{"formula": "ZrRh3In2", "sg": "P4/mmm", "xc": "DFT (r2SCAN)", "energy above hull [meV/atom]": 61, "cohesive energy [eV/atom]": 5.15, "states at Fermi level [per eV per atom]": 0.41, "unenhanced Sommerfeld coefficient [mJ/(mol K²)]": 5.76, "density [g/cm³]": 10.31}